DFT results

formula & symmetry & theory & result \\
\hline
orthorhombic Mo-Ni-Rh compound MoNi$_{2}$Rh & Pmmn, #59 & r2SCAN & zz component of the Mo electric-field-gradient tensor in its principal axis system 2.42 ×10²¹ V/m²; EFG asymmetry (Mo) 0.88; magnitude of the Mo quadrupole coupling constant 1.29 MHz; highest pure quadrupole resonance frequency of molybdenum 0.347 MHz; zz component of the Ni electric-field-gradient tensor in its principal axis system 1.33 ×10²¹ V/m²; EFG asymmetry (Ni) 0.51 \\
Na3Y2MoO6 & C2/m & r2SCAN+U & zz component of the Y electric-field-gradient tensor in its principal axis system 7.04 ×10²¹ V/m²; EFG asymmetry (Y) 0.04; zz component of the Mo electric-field-gradient tensor in its principal axis system 1.05 ×10²¹ V/m²; EFG asymmetry (Mo) 0.34; magnitude of the Mo quadrupole coupling constant 0.559 MHz; highest pure quadrupole resonance frequency of molybdenum 0.164 MHz \\
cubic Ca-Ag-Au compound CaAgAu$_{4}$ & F$\bar{4}$3m, #216 & r2SCAN & zz component of the Ca electric-field-gradient tensor in its principal axis system 0.00 ×10²¹ V/m²; zz component of the Ag electric-field-gradient tensor in its principal axis system 0.00 ×10²¹ V/m² \\
hexagonal Hf-Zr-Cu-Ga compound HfZrCu$_{2}$Ga$_{2}$ & P$\bar{6}$m2, #187 & r2SCAN & zz component of the Hf electric-field-gradient tensor in its principal axis system -24.7 ×10²¹ V/m²; EFG asymmetry (Hf) 0.00; magnitude of the Hf quadrupole coupling constant 2012 MHz; highest pure quadrupole resonance frequency of hafnium 431 MHz; zz component of the Zr electric-field-gradient tensor in its principal axis system -6.60 ×10²¹ V/m²; EFG asymmetry (Zr) 0.00 \\